Computed values

When rock-salt indium monoarsenide is calculated with DFT (PBEsol), the unit cell volume (8 atoms) is 180.1 Å³ and the volume per atom is 22.51 Å³.

We ran DFT (PBE) on WMoRuCo (space group Pmmm) and found that its unit cell volume is 55.85 Å³ and its number of atoms in the cell is 4.

When PdTeO₄ (space group P2₁/c) is calculated with r2SCAN meta-GGA, the conventional cell volume is 145.2 Å³ and the number of formula units Z is 2.

When SnAu₄PdAs₂ (space group Immm) is calculated with DFT (PBEsol), the unit-cell volume is 301.5 Å³ and the number of atoms in the cell is 16.

When AlGa₂InP₂As₂ (space group Cm) is calculated with DFT (PBEsol), the unit cell volume is 362.7 Å³, the number of formula units Z is 2 and the volume per atom is 22.67 Å³.

When cobalt metagermanate (space group Fddd) is calculated with r2SCAN+U, the unit cell volume is 833.6 Å³, the number of atoms in the cell is 80 and the volume per atom is 10.42 Å³.

We ran r2SCAN meta-GGA on SrBeCm₂O₅ (space group I4/mcm) and found that its conventional cell volume is 454.7 Å³ and its number of atoms in the cell is 36.

We ran r2SCAN meta-GGA on Mo₅Y₃₆SeO₇₂ (space group P1̄) and found that its volume of the unit cell (Z = 1) is 1530 Å³.

We ran DFT-LDA on RbCsSbF₅ (space group Amm2) and found that its cell volume (Z = 4) is 595.8 Å³ and its volume per atom is 18.62 Å³.

When GeBi₂Te₄ (space group I4̄m2) is calculated with DFT (PBE), the unit cell volume is 479.1 Å³ and the number of formula units Z is 2.

We ran DFT (PBEsol) on Al2O3 (space group R3m) and found that its volume of the unit cell (hexagonal axes, 15 atoms) is 136.5 Å³.

We ran DFT (PBEsol) on Al₃Ag₂ (space group R3̄m) and found that its unit cell volume (hexagonal axes, 15 atoms) is 244.0 Å³.

We ran MACE-MPA-0 (machine-learned potential) on ilmenite-type zinc metatitanate (space group R3̄) and found that its unit cell volume (hexagonal axes, 30 atoms) is 321.9 Å³.

When HgHfB₂O₆ (space group R3̄) is calculated with r2SCAN meta-GGA, the volume of the unit cell (hexagonal axes) is 337.2 Å³ and the number of atoms in the cell is 30.

When Ni2TaAl (space group P4/mmm) is calculated with PET-OMat-S (machine-learned potential), the unit cell volume (4 atoms) is 52.50 Å³ and the volume per atom is 13.13 Å³.

We ran MACE-MPA-0 (machine-learned potential) on lithium tetraselenophosphate (space group Pmn2₁) and found that its unit cell volume (16 atoms) is 386.7 Å³.